Formula	Symmetry	Method	Result
RuNiKCl$_6$	P312	r²SCAN+U+rVV10 shifted to the HSE06 gap	refractive index at 589 nm (E ⊥ c) 2.02; index of refraction along c at a wavelength of 589 nm 1.87
In$_2$Fr$_2$As$_2$O	C2/m	r²SCAN+rVV10 shifted to the HSE06 gap	refractive index along a* (λ = 589 nm) 2.71; index of refraction along c at a wavelength of 589 nm 2.91; index of refraction for b-polarized light (589 nm) 3.37
AlRbCl$_4$	Pnma	r²SCAN+rVV10 shifted to the HSE06 gap	index of refraction for a-polarized light (589 nm) 1.63; index of refraction for b-polarized light (589 nm) 1.62; index of refraction along c at a wavelength of 589 nm 1.62
PbCdB$_2$O$_6$	R$\bar{3}$	r²SCAN shifted to the HSE06 gap	refractive index at 589 nm (E ⊥ c) 2.07; index of refraction along c at a wavelength of 589 nm 1.91
Tm5(BO3)2F9	C2/c	r²SCAN shifted to the HSE06 gap	refractive index (589 nm, nearly ⊥ bc plane) 1.66; refractive index (589 nm, 3° from c) 1.69; index of refraction for b-polarized light (589 nm) 1.69
C12H32Br2CuO10	P-1	r²SCAN+rVV10 shifted to the HSE06 gap	refractive index (589 nm, nearly ⊥ bc plane) 1.57; refractive index (589 nm, 4° from c) 1.58; refractive index at 589 nm in a direction 20° from the b axis 1.69
H$_5$O$_9$KS$_2$	P2$_1$/c	r²SCAN shifted to the HSE06 gap	RI at 589 nm (vibration direction 27° from a) 1.47; index of refraction for b-polarized light (589 nm) 1.51; refractive index (589 nm, 43° from c) 1.54
Ba3Bi2WO9	P-3c1	r²SCAN shifted to the HSE06 gap+SOC	refractive index at 589 nm (E ⊥ c) 2.70; index of refraction along c at a wavelength of 589 nm 2.61
BiLiGe$_2$O$_6$	C2/c	r²SCAN shifted to the HSE06 gap+SOC	RI at 589 nm (vibration direction 10° from a) 1.97; index of refraction for b-polarized light (589 nm) 2.00; n(589 nm) nearly ⊥ ab 2.02
lanthanum dimolybdate	P1	r²SCAN shifted to the HSE06 gap	refractive index at 589 nm in a direction 48° from the b axis 2.14; refractive index at 589 nm in a direction 42° from the b axis 2.16; refractive index (589 nm, 30° from c) 2.23
AuZnF$_5$	P$\bar{1}$	r²SCAN shifted to the HSE06 gap	RI at 589 nm (vibration direction 44° from a) 1.52; refractive index (589 nm, 45° from c) 1.79; refractive index at 589 nm for light polarized in a second direction, also 45° from c 1.82
TaAg$_2$KSe$_4$	Ama2	r²SCAN+rVV10 shifted to the HSE06 gap	index of refraction for a-polarized light (589 nm) 2.57; index of refraction for b-polarized light (589 nm) 2.65; index of refraction along c at a wavelength of 589 nm 2.62